Calculated properties

| Compound | Space group | Functional | Result |
|---|---|---|---|
| Al₆Ga₂Rh | P-62m | mBEEF | unit cell volume (Z = 1) 145.3 Å³; volume per atom 16.14 Å³ |
| AuIrPt₆Si₄ | P-43m | r2SCAN meta-GGA | unit cell volume 186.5 Å³; number of formula units Z 1 |